Crystal & Space group & Case & experimental value & Method & Remark & E$_{surf}$ [J/m2] \\
\hline
MoFeN$_2$ & P6$_3$/mmc & (10-10) facet, terminated by N over FeMo & - & r²SCAN & - & 2.4 \\
BiSnCoLa$_4$ & Cmcm & (001) facet, terminated by a half-occupied layer of La over La$_2$CoSnBi & - & r²SCAN & - & 0.8 \\
Nb5Ge3C & P63/mcm & (10-11) surface & - & r2SCAN+rVV10 & - & 2.4 \\
Hf$_4$SiN$_3$ & P6$_3$/mmc & (10-12) facet & - & r²SCAN & - & 2.1 \\
orthorhombic NiGdO$_3$ & - & (121) facet, terminated by 4 O over O & - & r²SCAN & - & 1.4 \\
GaAl4Sb5 & Imm2 & (100) surface & - & r2SCAN+rVV10 & - & 0.8 \\
Zn$_2$Fr$_2$Te$_3$ & C2/m & (010) facet, film thickness 8.9 Å & - & PET-MAD-S 1.6 (machine-learned potential) & doubtful: the cells may differ in a second way, such as a distortion that only some of them made, so their differences needn't come from the stated change & 0.2 \\
Sn$_4$AgSe$_5$ & I4/m & (110) facet, film thickness 13.0 Å & - & BLYP & doubtful: it includes the strain energy of another functional's geometry & 0.1 \\
Ba5Bi2O2 & Pnma & (100) surface & - & r²SCAN & - & 0.5 \\
Sr5Bi3 & P63/mcm & (0001) surface, ending in half a plane of Sr over Sr3Bi3 & - & r2SCAN+rVV10 & - & 0.6 \\
TiRhLiO$_4$ & Imma & (110) facet & - & r²SCAN & - & 1.2 \\
RbGe & P-43n & (100) facet & - & r2SCAN+rVV10 & - & 0.3 \\
NiCoSi$_4$ & R-3m & (0001) facet, ISPIN = 1 & - & r²SCAN & - & 1.5 \\
HfZr2Cr2N5 & C2/m & (010) surface, 8.9 Å film & - & PET-OMat-S (machine-learned potential) & - & 0.9 \\
beta-Sn & I41/amd & (100) surface, ending in Sn over Sn & Sn (I41/amd): mean surface energy = 0.673 J/m² (at melting point, in vacuum, zero creep) & r²SCAN & - & 0.5 \\
Be3ZnGa4As4Te4 & P2221 & (021) surface & - & r²SCAN & - & 0.6 \\
magnetite (Fe$_3$O$_4$) & - & (110) facet, terminated by a half-occupied layer of FeO$_2$ over Fe$_2$O$_2$ & - & r²SCAN & - & 1.2 \\
Cd$_2$GeS$_4$ & I-42m & (301) facet & - & r²SCAN & - & 0.4 \\
AlAg$_2$La$_8$ & C2/m & (110) facet, film thickness 9.8 Å & - & optB86b-vdW & doubtful: it includes the strain energy of another functional's geometry & 1.0 \\
CaBe2Ge2-type Pd$_2$SrSb$_2$ & - & (100) facet, film thickness 9.3 Å & - & r2SCAN+SOC & doubtful: it includes the strain energy of another functional's geometry & 0.7 \\
SnTi$_2$Al$_2$Si$_2$O$_{13}$ & P312 & (11-22) facet & - & r²SCAN & - & 1.3 \\
TiMnSiO$_5$ & C2/c & (100) facet & - & r2SCAN+U & - & 0.9 \\
Co$_3$Nb & R-3m & (0001) facet, film thickness 14.4 Å & - & GGA-PBEsol & - & 2.9 \\
Ta$_2$ZrN & P4/nmm & (100) facet, terminated by Ta2ZrN over Ta2ZrN & - & r²SCAN & - & 2.6 \\
Li$_5$SiSb$_4$ & P4/m & (100) facet & - & r²SCAN & - & 0.3 \\
Hf4ON & P21/c & (100) surface & - & r²SCAN & - & 1.8 \\
LiLuZn2Te4 & R3m & (0001) surface & - & r2SCAN+rVV10 & may be polar & 0.7 \\
NbBi$_2$Ba$_3$O$_9$ & C2/m & (10-1) facet & - & r2SCAN+rVV10 & - & 0.9 \\
3R-CaSi$_2$ & - & (0001) facet, terminated by a half-occupied layer of Ca over Si & - & r²SCAN & - & 1.2 \\
GaZn$_3$GdBaO$_7$ & P6$_3$mc & (10-10) facet, terminated by a half-occupied layer of O over BaGdZn & - & r²SCAN & - & 1.2 \\
La2PdAs2 & P63/mmc & (30-38) surface & - & r²SCAN & - & 1.1 \\
Ni9Ge & P4/mmm & (001) surface & - & r²SCAN & - & 2.1 \\